DFT results

Hf3Sn5C4S2O2 (Pm) by MACE-MPA-0 (machine-learned potential) (remark: doubtful: it relaxed to a cell whose proportions differ from the given one's by over 8%) → unit cell volume 280.1 Å³, number of atoms in the cell 16
Sn2TiSSe5 (P3m1) by r2SCAN+rVV10 → cell volume 221.0 Å³, number of atoms in the cell 9
CsNaIn2I8 (P-3) by r2SCAN+rVV10 → unit cell volume 521.4 Å³, number of atoms in the cell 12
B1 cadmium selenide by PET-MAD-S 1.6 (machine-learned potential) → unit cell volume 183.4 Å³, number of atoms in the cell 8, volume per atom 22.93 Å³
TaIr5 (P2/m) by r2SCAN meta-GGA → cell volume 87.95 Å³, number of formula units Z 1
BaGaBi3 (Pmn21) by r2SCAN+rVV10 → unit cell volume (Z = 2) 333.7 Å³
platinum(II) sulfide (P42/mmc) by r2SCAN meta-GGA → cell volume 74.70 Å³, number of formula units Z 2
LiRh2Bi6 (R-3) by r2SCAN+D4 → unit cell volume (hexagonal axes) 1390 Å³, number of atoms in the cell 54, volume per atom 25.74 Å³